DFT results

RbNaHfBr<sub>6</sub> in P-31c, #163
functional: r2SCAN+rVV10 shifted to the HSE06 gap
long-wavelength refractive index: 1.77
ε<sub>inf</sub>: 3.14
refractive index at 589 nm: 1.82
static electronic birefringence: 0.001
birefringence value (Δn) at λ = 589 nm: 0.001
V<sub>d</sub>: 23

Mo<sub>5</sub>Pd in Cmmm, #65
functional: SevenNet-0 (machine-learned potential)
formation enthalpy: -0.02 eV atom⁻¹

CaZrSe2 in P63/mmc
functional: SevenNet-l3i5 (machine-learned potential)
formation enthalpy: -1.49 eV atom⁻¹

NiPt3O6 in Cmmm
functional: r2SCAN+U
main component V<sub>zz</sub> of the EFG tensor at Ni: 7.66 ×10²¹ V/m²
asymmetry parameter η of the Ni EFG tensor: 0.65
magnitude of the Ni quadrupole coupling constant: 30.0 MHz
highest-frequency Ni NQR line: 16.0 MHz